NaIn2S3 (P-3m1) was studied in DFT-r2SCAN, where its contrast of the reflectance between polarisations at 633 nm equals 32 points, its mean ε2 of the transitions between bands from 800 to 2500 nm equals 0.9, its mean absorption of a small sphere in water from 700 to 1350 nm equals 21.3 μm² per μm³ and its mean absorption of a small sphere in water from 400 to 700 nm equals 5.4 μm² per μm³.

Y13Mg2 (P-1) was studied in DFT-r2SCAN, where its density equals 4.16 g/cm³, its energy above competing phases equals 57 meV/atom, its cohesive energy equals 3.79 eV/atom and its states at Fermi level equals 0.82 per eV per atom.